Pnma BaCu2S2(100) on I-42d MgGeP2(110) was studied in r²SCAN+rVV10, where its work of separation equals 1.42 J/m², its shortest distance across equals 2.21 Å and its interface dipole equals 0.23 eV. Within r²SCAN+rVV10, Pd7Se2(100) [P21/c] on top of WS2(0001) [P63/mmc] (remark: this method failed a lab check: work of separation) is found to have a work of separation of 0.87 J/m². Within r²SCAN+rVV10, ZnO(10-10) [P63mc] on top of SnO2(110) [P42/mnm] is found to have a work of separation of 1.40 J/m², a shortest distance across of 1.87 Å and an interface dipole of -1.29 eV. InN(10-10) [P63mc] on top of ZnO(11-20) [P63mc] was studied in r²SCAN+rVV10, where its work of separation equals 1.56 J/m², its shortest distance across equals 1.96 Å and its interface dipole equals -0.28 eV. Pbcn V2C(110) on I4/mmm Ca2ZnN2(001) was studied in r²SCAN+rVV10 (remark: this method failed a lab check: work of separation), where its work of separation equals 3.05 J/m². F-43m ZnSe(100) on R-3m LaCuO2(01-12) was studied in r²SCAN+rVV10, where its work of separation equals 0.896 J/m², its shortest distance across equals 1.96 Å and its interface dipole equals 1.45 eV. TiAl3(101) [I4/mmm] on top of CaSO4(001) [Cmcm] was studied in r²SCAN+rVV10 (remark: this method failed a lab check: work of separation), where its work of separation equals 0.44 J/m². Within r²SCAN+rVV10, TbHg(100) [Pm-3m] on top of Mo3Si(100) [Pm-3n] is found to have a work of separation of 3.30 J/m², a shortest distance across of 2.77 Å and a contact potential of -0.756 eV. ZnSe(110) [F-43m] on top of CuGaO2(01-12) [R-3m] was studied in r²SCAN+rVV10, where its work of separation equals 0.47 J/m², its shortest distance across equals 2.10 Å and its interface dipole equals 0.29 eV. Within r²SCAN+rVV10, MgF2(100) [P42/mnm] on top of AlAs(100) [F-43m] is found to have a work of separation of 0.873 J/m², a shortest distance across of 1.75 Å and an interface dipole of -1.12 eV. Ba4As2O(001) [I4/mmm] on top of WO3(001) [P4/nmm] was studied in r²SCAN+rVV10, where its work of separation equals 1.24 J/m², its shortest distance across equals 2.71 Å and its interface dipole equals -2.74 eV. Within r²SCAN+rVV10, Sn(100) in contact with 4H-structured SiC(11−20) (remark: this method failed its lab check) is found to have a work of separation of 1.60 J/m², a work of adhesion (at most twice the metal's surface energy) of 1.19 J/m² and a contact angle of 0 degrees. In experiments on Sn on SiC, the work of adhesion is 0.163 J/m² (ceramic, 1373 K, liquid metal with 0.1 at% Si, reaction-bonded SiC, sessile drop contact angle). Within r²SCAN+rVV10, SrTa4O11(10-12) [P6322] on top of MoS2(0001) [P63/mmc] is found to have a work of separation of 0.43 J/m², a shortest distance across of 2.72 Å and an interface dipole of 0.45 eV. KI(100) [Fm-3m] on top of Sc2O3(100) [Ia-3], lattice match 2 was studied in r²SCAN+rVV10, where its work of separation equals 0.850 J/m², its shortest distance across equals 2.47 Å and its interface dipole equals 0.872 eV. Sb2Se3(100) [Pnma] on top of K2PdCl6(110) [Fm-3m] was studied in r²SCAN+rVV10, where its work of separation equals 0.17 J/m², its shortest distance across equals 2.96 Å and its interface dipole equals -1.29 eV. RbYS2(0001) [R-3m] on top of BaMg2Bi2(0001) [P-3m1] was studied in r²SCAN+rVV10, where its work of separation equals 0.17 J/m², its shortest distance across equals 3.62 Å and its interface dipole equals -0.87 eV. Re(0001) [P63/mmc] on top of LiOH(001) [P4/nmm] was studied in r²SCAN+rVV10 (remark: this method failed a lab check: work of separation), where its work of separation equals 0.460 J/m². Within r²SCAN+rVV10, I-42d CuBS2(101) on Ia-3 Gd2O3(110) is found to have a work of separation of 1.59 J/m², a shortest distance across of 1.32 Å and an interface dipole of 2.34 eV. AlInN2(010) [Pmc21] [wurtzite (10-10)] on top of InTaO4(010) [P2/c] was studied in r²SCAN+rVV10, where its work of separation equals 2.34 J/m², its shortest distance across equals 2.14 Å and its interface dipole equals -0.0114 eV. Within r²SCAN+rVV10, MoS2(0001) [P63/mmc] on top of YOF(0001) [R-3m] is found to have a work of separation of 0.27 J/m², a shortest distance across of 2.94 Å and an interface dipole of 0.08 eV. Mo(110) in contact with HfSiO4(100) was studied in r²SCAN+rVV10 (remark: this method failed a lab check: a work of adhesion's change between two substrates), where its work of separation equals 1.26 J/m², its work of adhesion (at most twice the metal's surface energy) equals 1.26 J/m² and its contact angle equals 129 degrees. R-3c AlF3(0001) on P63/mmc GaS(0001) was studied in r²SCAN+rVV10, where its work of separation equals 0.15 J/m², its shortest distance across equals 3.01 Å and its interface dipole equals 0.02 eV. MoP(10-11) [P-6m2] on top of Ag2GeO3(011) [P212121] was studied in r²SCAN+rVV10 (remark: this method failed a lab check: work of separation), where its work of separation equals 2.25 J/m². Within r²SCAN+rVV10, Sr2Nb2O7(010) [Cmc21] on top of Al2TiO5(010) [Cmcm] is found to have a work of separation of 0.542 J/m², a shortest distance across of 1.86 Å and an interface dipole of -0.803 eV. NaLuS2(10-14) [R-3m] on top of ZrOS(110) [P213] was studied in r²SCAN+rVV10, where its work of separation equals 0.89 J/m², its shortest distance across equals 2.29 Å and its interface dipole equals -0.70 eV. P-3m1 Ge2As2Te5(0001) on P63/m Ca5P3O12F(11-20) was studied in r²SCAN+rVV10, where its work of separation equals 0.31 J/m², its shortest distance across equals 2.68 Å and its interface dipole equals 0.29 eV. Within r²SCAN+rVV10, P4/mmm TiAl(101) on P63/mmc Ru(0001) is found to have a work of separation of 5.02 J/m², a shortest distance across of 2.36 Å and a contact potential of -0.720 eV. BaTiO3(100) [Amm2] on top of Cu2ZnGeSe4(001) [I-42m] was studied in r²SCAN+rVV10, where its work of separation equals 0.93 J/m², its shortest distance across equals 1.91 Å and its interface dipole equals 0.30 eV. LaOCl(001) [P4/nmm] on top of InSe(0001) [P63/mmc] was studied in r²SCAN+rVV10, where its work of separation equals 0.188 J/m², its shortest distance across equals 3.45 Å and its interface dipole equals 0.0702 eV. Within r²SCAN+rVV10, ZrSi2(010) [Cmcm] on top of BaZrO3(100) [Pm-3m] (remark: this method failed a lab check: work of separation) is found to have a work of separation of 1.68 J/m². Within r²SCAN+rVV10, HfSe3(001) [P21/m] on top of ScAuSn(110) [F-43m] is found to have a work of separation of 1.17 J/m² and a shortest distance across of 2.68 Å. Ba2ZnAs2(010) [Ibam] on top of LuNbO4(110) [C2/c] was studied in r²SCAN+rVV10, where its work of separation equals 1.09 J/m², its shortest distance across equals 2.55 Å and its interface dipole equals -0.02 eV.